Computed values

A nitrogen-site vacancy (V_N) in monoclinic C18H6F6N2O4 (P21/c, monoclinic) (in equilibrium with the phases into which the crystal would decompose) was studied in r2SCAN+rVV10 with HSE06 band edges, where its formation energy (E_F = E_g/2) equals 1.27 eV.
A substitutional barium impurity at the strontium site (Ba_Sr) in orthorhombic Sr2Sn (Pnma, orthorhombic) (site 4c at 0.02 0.25 0.18, in the growth that favours it most) was studied in r2SCAN with HSE06 band edges, where its formation energy (E_F = E_g/2) equals 0.10 eV.
Within r2SCAN with HSE06 band edges, a selenium-site vacancy (V_Se) in tetragonal Zn5SeS4 (I-4m2, tetragonal) (in the growth that favours it most) is found to have a formation energy (E_F = E_g/2) of 2.00 eV.
Within r2SCAN+rVV10 with HSE06 band edges, a substitutional oxygen impurity at the chlorine site (O_Cl) in monoclinic C10Cl8 (P21/c, monoclinic) (site 4e at 0.25 0.57 0.26, in equilibrium with the phases into which the crystal would decompose) is found to have a formation energy (E_F = E_g/2) of 1.11 eV.
Tm on In's site in LiInMo3O8 (P3m1) (in the growth that favours it most) was studied in r2SCAN with HSE06 band edges (remark: Its formation energy is below zero at every Fermi level, so either the crystal takes up this defect in bulk, or a competing phase that would limit it isn't listed), where its formation energy (E_F = E_g/2) equals -0.39 eV.
Within r2SCAN with HSE06 band edges, Al on Mg's site in MgGa2GeN4 (I-42m) (in the growth that favours it most) is found to have a formation energy (E_F = E_g/2) of 0.05 eV.
Zn on Mg's site in MgZn7Se8 (F-43m) (in the growth that favours it most) was studied in r2SCAN with HSE06 band edges (remark: Its formation energy is below zero at every Fermi level, so either the crystal takes up this defect in bulk, or a competing phase that would limit it isn't listed), where its formation energy (E_F = E_g/2) equals -0.12 eV.
Within r2SCAN+rVV10 with HSE06 band edges, antisite gallium on the lanthanum sublattice (Ga_La) in orthorhombic La2CuGaSe5 (Cmc21, orthorhombic) (site 4a at 0 0.12 0, in the growth that favours it most) (remark: further charges may be stable) is found to have a formation energy (E_F = E_g/2) of 1.36 eV.